B1 CdO by PBE+U => volume of the unit cell (Z = 4) 109.0 Å³
CuF₂ (space group I4/mmm) by DFT-PBEsol (remark: not the ground state) => cell volume (Z = 2) 61.15 Å³, volume per atom 10.19 Å³
Ti₄Fe₂Pd₃Sn₄ (space group P4₂/nmc) by DFT (r2SCAN) => volume of the unit cell 473.5 Å³, number of atoms in the cell 26, volume per atom 18.21 Å³
VTe (space group Cmcm) by MACE-MPA-0+D3(BJ) (machine-learned potential) => cell volume V (8 atoms) 162.4 Å³, volume per atom 20.30 Å³